Simulation summary

compound, symmetry, method, remark, result, experiment
Be4S3O, "Cm, #8", GGA-PBEsol, -, computed band gap 2.3 eV, -
LiNpI6, P-31m, r²SCAN+rVV10, -, density-of-states mass of conduction electrons 2.2 mₑ; Nc at 300 K 8.1e+19 cm⁻³; spacing of the two lowest conduction bands in the spin channel of the CBM 0.06 eV; hole effective mass mh* 2.8 mₑ; effective hole mass for density of states calculations 3.6 mₑ; NV (300 K) 1.7e+20 cm⁻³, -
ZnGaON, "Pca2_1, #29", GW (G₀W₀@r²SCAN), -, "computed direct band gap 3.01 eV; Z_VBM 0.78; quasiparticle weight at the conduction band minimum 0.82; computed energy gap including spin-orbit interaction 3.01 eV; computed direct gap Eg,dir with spin-orbit coupling included 3.01 eV", -
ZrC in contact with 4H-SiC(0001), -, r²SCAN, -, interface energy per unit area 1.89 J/m², -
MgCrSi2O6, "C2/c, #15", r²SCAN+U, -, highest spin moment in any atom-centred sphere 3.16 Bohr magnetons, -
thallium periodate, "I4_1/a, #88", r²SCAN, -, average vibrational frequency of the thallium atoms 46 cm-1; average vibrational frequency of the iodine atoms 223 cm-1; average vibrational frequency of the oxygen atoms 380 cm-1, -
LiNaAg2Se2, P-3m1, LDA, doubtful: it includes the strain energy of another functional's geometry, E_form -0.6 eV atom⁻¹, -
α-K2Hg3Sn2S8, -, revPBE+D3, -, computed band gap 1.2 eV, "band gap 2.39 eV (α, orthorhombic)"